Calculated properties

TaCoRuRh (Pmmm, orthorhombic) by r²SCAN -> E_hull 61 meV atom⁻¹, cohesive energy of the solid 6.43 eV atom⁻¹, density of states at the Fermi level 0.71 per eV per atom, bare linear specific-heat coefficient γ_b 6.64 mJ/(mol K²), density 13.31 g/cm³, formation energy with SOC -0.328 eV atom⁻¹
Ru₃PtAl₄ (R3̄m, rhombohedral), (112̄0) surface plane, d_slab = 8.4 Å by PBEsol+DMFT -> Sommerfeld coefficient γ 12.200 mJ/(mol K²)
Rb2Pd2Hg (R-3m) by r2SCAN+rVV10 -> E_hull 9 meV atom⁻¹, cohesive energy of the solid 2.40 eV atom⁻¹, density of states at the Fermi level 0.42 per eV per atom, bare linear specific-heat coefficient γ_b 5.00 mJ/(mol K²), density 5.01 g/cm³, formation energy with SOC -0.155 eV atom⁻¹
La₈CoCu₂ (C2/m, monoclinic) by r²SCAN -> E_hull 45 meV atom⁻¹, cohesive energy of the solid 4.04 eV atom⁻¹, density of states at the Fermi level 0.97 per eV per atom, bare linear specific-heat coefficient γ_b 25.1 mJ/(mol K²), density 6.66 g/cm³
antiperovskite La₃PbC by PBEsol, quasi-harmonic to first order, at constant pressure, with the electrons' part, if any -> PBEsol specific heat at constant pressure at 300 K 122.0 J/(mol K)
Na₆ZnF₁₂ (R3̄, rhombohedral) by r²SCAN -> E_hull 29 meV atom⁻¹, cohesive energy of the solid 3.24 eV atom⁻¹, density of states at the Fermi level 0.26 per eV per atom, bare linear specific-heat coefficient γ_b 11.8 mJ/(mol K²), density 2.87 g/cm³
Ba₃Pd₂Sb₄ (C2/m, monoclinic) by r2SCAN+rVV10 -> E_hull 60 meV atom⁻¹, cohesive energy of the solid 3.94 eV atom⁻¹, density of states at the Fermi level 0.39 per eV per atom, bare linear specific-heat coefficient γ_b 8.28 mJ/(mol K²), density 6.79 g/cm³, formation energy with SOC -0.972 eV atom⁻¹
Ca₂FeIrO₆ (C2/m, monoclinic) by r2SCAN+U -> E_hull 25 meV atom⁻¹, density of states at the Fermi level 0.26 per eV per atom, bare linear specific-heat coefficient γ_b 6.1 mJ/(mol K²), density 6.14 g/cm³, formation energy with SOC -2.152 eV atom⁻¹
amorphous Zr₀.₆₇Sc₀.₂₁Hf₀.₁₂O₀.₇₇₆N₀.₇₄₆ by r2SCAN+rVV10 (remark: a learned potential made the glass) -> vibrational entropy (300 K) 2.27 k_B per atom, energy of zero-point motion 68.5 meV atom⁻¹
CaFeF₄ (C2/c, monoclinic) by r2SCAN+U -> heat capacity C_v at 50 K 21.6 J/(mol K), heat capacity C_v at 100 K 63.6 J/(mol K), heat capacity C_v at 200 K 112.2 J/(mol K), heat capacity C_v at 298 K 130.2 J/(mol K), heat capacity C_v at 600 K 144.6 J/(mol K), heat capacity C_v at 1000 K 147.6 J/(mol K)
amorphous (In₂O₃)₀.₅₇₆(MgO)₀.₃₀₅(Al₂O₃)₀.₁₁₉ by r2SCAN+rVV10 (remark: a learned potential made the glass) -> vibrational entropy (300 K) 2.44 k_B per atom, energy of zero-point motion 66.0 meV atom⁻¹
BaNi2Zn9 (I41/amd) by r²SCAN -> E_hull 25 meV atom⁻¹, cohesive energy of the solid 2.27 eV atom⁻¹, density of states at the Fermi level 0.56 per eV per atom, bare linear specific-heat coefficient γ_b 15.8 mJ/(mol K²), density 7.39 g/cm³
Ni₂₁Zn₂B₆ (Fm3̄m, cubic) by r²SCAN -> E_hull 0.0 meV atom⁻¹, cohesive energy of the solid 5.00 eV atom⁻¹, density of states at the Fermi level 0.57 per eV per atom, bare linear specific-heat coefficient γ_b 38.6 mJ/(mol K²), density 8.51 g/cm³
La₂PdIn₃ (Pmm2, orthorhombic) by r²SCAN -> E_hull 41 meV atom⁻¹, cohesive energy of the solid 3.93 eV atom⁻¹, density of states at the Fermi level 0.56 per eV per atom, bare linear specific-heat coefficient γ_b 7.92 mJ/(mol K²), density 7.46 g/cm³
Hf₆PdSb₂ (P6̄2m, hexagonal) by r²SCAN -> E_hull 0.0 meV atom⁻¹, cohesive energy of the solid 5.82 eV atom⁻¹, density of states at the Fermi level 0.51 per eV per atom, bare linear specific-heat coefficient γ_b 10.89 mJ/(mol K²), density 12.42 g/cm³, formation energy with SOC -0.559 eV atom⁻¹
pyrochlore Ca₂Ru₂O₇ by r²SCAN -> average atomic volume at 300 K 12.18 Å3/atom, crystal density (300 K) 4.89 g/cm³, bulk modulus K_0 in the static approximation 168 GPa, bulk modulus at 0 K 164 GPa, bulk modulus at 300 K 162 GPa, C_p(300 K) 219 J/(mol K)
Y₆Ru₅Pd (Immm, orthorhombic) by r²SCAN -> E_hull 22 meV atom⁻¹, cohesive energy of the solid 5.44 eV atom⁻¹, density of states at the Fermi level 0.53 per eV per atom, bare linear specific-heat coefficient γ_b 14.9 mJ/(mol K²), density 8.01 g/cm³
CaAs₂O₆ (P3̄1m, trigonal) by r2SCAN, quasi-harmonic to first order, at constant pressure, with the electrons' part, if any -> heat capacity at constant pressure at 300 K (r2SCAN) 156.6 J/(mol K)
W2Co3Pt4 (C2/m) by r²SCAN -> E_hull 85 meV atom⁻¹, cohesive energy of the solid 6.02 eV atom⁻¹, density of states at the Fermi level 0.55 per eV per atom, bare linear specific-heat coefficient γ_b 11.61 mJ/(mol K²), density 17.63 g/cm³, formation energy with SOC -0.135 eV atom⁻¹
V₂IrPd₅ (Amm2, orthorhombic) by r²SCAN -> E_hull 56 meV atom⁻¹, cohesive energy of the solid 4.89 eV atom⁻¹, density of states at the Fermi level 0.72 per eV per atom, bare linear specific-heat coefficient γ_b 13.68 mJ/(mol K²), density 11.96 g/cm³, formation energy with SOC -0.267 eV atom⁻¹
MgCd₃S₄ (P4̄3m, cubic) by r2SCAN+rVV10, quasi-harmonic to first order, at constant pressure, with the electrons' part, if any -> heat capacity at constant pressure at 300 K (r2SCAN) 182.4 J/(mol K)
Ba2LuInSe5 (Cmc21) by r2SCAN+rVV10 -> heat capacity C_v at 50 K 104.4 J/(mol K), heat capacity C_v at 100 K 174.6 J/(mol K), heat capacity C_v at 200 K 209.7 J/(mol K), heat capacity C_v at 298 K 217.8 J/(mol K), heat capacity C_v at 600 K 222.3 J/(mol K), heat capacity C_v at 1000 K 224.1 J/(mol K)
Pd₅GaP (P4/mmm, tetragonal) by r²SCAN -> E_hull 0.0 meV atom⁻¹, cohesive energy of the solid 4.40 eV atom⁻¹, density of states at the Fermi level 0.12 per eV per atom, bare linear specific-heat coefficient γ_b 1.89 mJ/(mol K²), density 10.17 g/cm³
Ac₃Ni₂GaO₉ (P3̄m1, trigonal) by r2SCAN+U -> E_hull 12 meV atom⁻¹, density of states at the Fermi level 0.09 per eV per atom, bare linear specific-heat coefficient γ_b 3.3 mJ/(mol K²), density 9.31 g/cm³, formation energy with SOC -2.654 eV atom⁻¹
Bi₃Se₄Br (C2/m, monoclinic) by r2SCAN+rVV10 -> 50 K vibrational entropy 75.2 J/(mol K), 100 K vibrational entropy 168.8 J/(mol K), 200 K vibrational entropy 291.2 J/(mol K), 298 K vibrational entropy 368.0 J/(mol K), 600 K vibrational entropy 505.6 J/(mol K), 1000 K vibrational entropy 607.2 J/(mol K)
CaSc₂Au₂ (P4/mbm, tetragonal) by r²SCAN -> E_hull 108 meV atom⁻¹, cohesive energy of the solid 4.06 eV atom⁻¹, density of states at the Fermi level 0.83 per eV per atom, bare linear specific-heat coefficient γ_b 9.80 mJ/(mol K²), density 7.78 g/cm³, formation energy with SOC -0.696 eV atom⁻¹
Ti₄Cu₂Ga₅ (P2/m, monoclinic) by r²SCAN -> E_hull 54 meV atom⁻¹, cohesive energy of the solid 4.09 eV atom⁻¹, density of states at the Fermi level 0.60 per eV per atom, bare linear specific-heat coefficient γ_b 15.5 mJ/(mol K²), density 6.70 g/cm³
pyrite-type iridium(IV) oxide (IrO2) by r²SCAN -> C_p(300 K) 53.7 J/(mol K), gravimetric heat capacity (T = 300 K) 0.239 J g⁻¹ K⁻¹, electronic heat capacity 1.2 J/(mol K); vs measured: IrO2 (P42/mnm): heat capacity 60 J/(mol K) (298.15 K)
VFeNiGa (I-4m2) by r²SCAN -> E_hull 38 meV atom⁻¹, cohesive energy of the solid 4.45 eV atom⁻¹, density of states at the Fermi level 0.64 per eV per atom, bare linear specific-heat coefficient γ_b 6.04 mJ/(mol K²), density 8.13 g/cm³
B2 ScAg (Pm-3m) by r²SCAN -> E_hull 0.0 meV atom⁻¹, cohesive energy of the solid 3.71 eV atom⁻¹, density of states at the Fermi level 0.68 per eV per atom, bare linear specific-heat coefficient γ_b 3.22 mJ/(mol K²), density 6.37 g/cm³
Nb₃Se₂ (I4/mmm, tetragonal) by r2SCAN+rVV10, quasi-harmonic to first order, at constant pressure, with the electrons' part, if any -> heat capacity at constant pressure at 300 K (r2SCAN) 119.5 J/(mol K)
Zr3Fe2Rh (P4/mmm), (110) surface, 9.0 Å film by PBEsol+DMFT -> Sommerfeld coefficient γ 22.416 mJ/(mol K²)